compound; space group; method; result
monoclinic RbHIBr; Pm, no. 6; r2SCAN+rVV10; "unit cell volume 146.4 Å³; number of atoms in the cell 4"
hexagonal LaTe (lanthanum telluride); P63/mmc, no. 194; r²SCAN; "unit cell volume (4 atoms) 140.2 Å³; volume per atom 35.05 Å³"
monoclinic intermetallic Zr2IrGa; P21/m, no. 11; r²SCAN; "unit cell volume 153.0 Å³; number of atoms in the cell 8"
Ba4Tl3InBi4; Cm; GGA-PBEsol; unit cell volume (Z = 2) 927.0 Å³